Computed values

At the r2SCAN level, melt-quenched amorphous WSiB (atomic ratio W:Si:B = 50:10:40) (remark: a learned potential made the glass; this method failed its lab check) shows a total thermal conductivity k (100 K) of 1.71 W m⁻¹ K⁻¹, a total thermal conductivity k (150 K) of 2.43 W m⁻¹ K⁻¹, a total thermal conductivity k (200 K) of 3.12 W m⁻¹ K⁻¹, a total thermal conductivity k (250 K) of 3.81 W m⁻¹ K⁻¹, a total thermal conductivity k (400 K) of 5.88 W m⁻¹ K⁻¹ and a total thermal conductivity k (500 K) of 7.27 W m⁻¹ K⁻¹.
According to r2SCAN, a-Zr–Ir–Si–B (56 at.% Zr, 14 at.% Ir, 5 at.% Si and 25 at.% B) (remark: a learned potential made the glass; this method failed its lab check) has a total thermal conductivity k (600 K) of 7.63 W m⁻¹ K⁻¹.